| Crystal | Space group | Method | Remark | Result |
|---|---|---|---|---|
| monoclinic Br3H8I5Sr8 | Pm, no. 6 | r²SCAN | - | cell volume (Z = 1) 606.7 Å³ |
| GeAs2 | Pa-3 | WC | - | conventional cell volume 247.0 Å³; number of formula units Z 4; volume per atom 20.58 Å³ |
| tetragonal AuCu4Mg4 | I4/mmm, no. 139 | SevenNet-l3i5 (machine-learned potential) | - | cell volume V (18 atoms) 283.7 Å³ |
| CaCoPtO6 | P312 | optB88-vdW | - | volume of the unit cell (Z = 1) 109.7 Å³ |
| monoclinic Pb3Si3Sn2 | Pm, no. 6 | r²SCAN | - | unit cell volume 246.1 Å³; number of atoms in the cell 8; volume per atom 30.76 Å³ |
| monoclinic AlPt | P2/m, no. 10 | GGA-PBEsol | doubtful: it relaxed to a cell whose proportions differ from the given one's by over 8% | volume of the unit cell 28.65 Å³; number of atoms in the cell 2 |
| orthorhombic Fe2NiSiTi2 | Ama2, no. 40 | r²SCAN | - | unit cell volume (24 atoms) 307.2 Å³ |
| anglesite (lead sulphate) | Pnma, no. 62 | BEEF-vdW | - | cell volume V 341.5 Å³; number of atoms in the cell 24 |
| HfMn6Al6 | Imm2 | r²SCAN | - | volume of the unit cell 384.3 Å³; number of atoms in the cell 26 |
| tetragonal AlBN2 | P-4m2, no. 115 | r²SCAN | - | conventional cell volume 64.17 Å³; number of formula units Z 2 |
| tetragonal CaO2Zn | P4/mmm, no. 123 | r²SCAN | - | conventional cell volume (Z = 1) 48.95 Å³ |
| PdAu | Pmma | r²SCAN | - | cell volume 64.92 Å³; number of formula units Z 2 |
| tetragonal ClOP | P4/nmm, no. 129 | r2SCAN+D4 | - | unit cell volume (6 atoms) 86.76 Å³ |
| tetragonal Pt2YZn | P4/mmm, no. 123 | HSE | - | unit cell volume 70.10 Å³; number of atoms in the cell 4 |
| orthorhombic silver metasilicate (Ag2SiO3) | P212121, no. 19 | r²SCAN | - | unit-cell volume 322.5 Å³; number of atoms in the cell 24 |
| B5N2Sb3 | Cm | GGA-PBEsol | - | volume of the conventional unit cell (20 atoms) 253.3 Å³ |
| rhombohedral HgNa3O7Y3 | R3, no. 146 | HSE | - | unit cell volume (hexagonal axes) 564.5 Å³; number of atoms in the cell 42; volume per atom 13.44 Å³ |
| monoclinic Si2Ti3V2W | Pm, no. 6 | GGA-PBEsol | - | unit cell volume 115.7 Å³; number of formula units Z 1 |
| tetragonal CoMo2Ti3 | P4/mmm, no. 123 | EAM (force field) | - | unit-cell volume (6 atoms) 95.08 Å³; volume per atom 15.85 Å³ |
| tetragonal CdLi2Se4Sn | I-42m, no. 121 | r²SCAN | - | volume of the unit cell (Z = 2) 418.1 Å³ |
| orthorhombic C3Si | Pmma, no. 51 | Tersoff (force field) | doubtful: it relaxed to a cell whose proportions differ from the given one's by over 8% | volume of the unit cell (Z = 2) 70.08 Å³ |
| tetragonal Bi2BrEuO4 | P4/mmm, no. 123 | GGA-PBE | - | volume of the unit cell 146.8 Å³; number of atoms in the cell 8 |
| CsBaPuCl6 | P-31c | r2SCAN+rVV10 | - | unit cell volume (18 atoms) 689.4 Å³; volume per atom 38.30 Å³ |
| tetragonal GaNi2Si | P4/mmm, no. 123 | MACE-MPA-0 (machine-learned potential) | - | unit cell volume (4 atoms) 47.09 Å³; volume per atom 11.77 Å³ |